Computed values

DFT (LDA) predicts that ordered In0.5Ga0.5Sb (P3m1) has a volume of the unit cell (8 atoms) of 246.3 Å³ and a volume per atom of 30.79 Å³. r2SCAN+rVV10 predicts that 10H-carborundum (P3m1) has a volume of the unit cell (Z = 10) of 206.0 Å³. DFT-PBEsol predicts that SnSeO4 (C2/c) has a volume of the unit cell of 365.7 Å³ and a number of formula units Z of 4. MS-B86bl gives FeZrSr2O6 (Fm-3m) (remark: doubtful) a volume of the unit cell of 500.4 Å³ and a number of atoms in the cell of 40.